With rSCAN, we obtain for BaCuF4 (space group Cmc21) (remark: other calculations of this phase find no net moment) a net moment per formula unit of 1.00 μB.

With r²SCAN, we obtain for V2CrNiIr2Al2 (space group P-4m2) a total magnetic moment per formula unit of 1.03 μB.